DFT results

When tetragonal HgSnAs2 [I-42d] is calculated with r2SCAN+rVV10, with independent particles, the film's extinction coefficient k at 193 nm is 2.10, the film's refractive index n at 193 nm is 1.23 and the thickness for an optical density of 3 at 193 nm is 53 nm. When Fe5Al6 [Immm] is calculated with r2SCAN, with independent particles, the film's extinction coefficient k at 193 nm is 2.47 and the film's refractive index n at 193 nm is 1.77. When orthorhombic YRhGa [Pnma] is calculated with r2SCAN, with independent particles, the film's extinction coefficient k at 193 nm is 1.75, the film's refractive index n at 193 nm is 1.52 and the thickness for an optical density of 3 at 193 nm is 62 nm.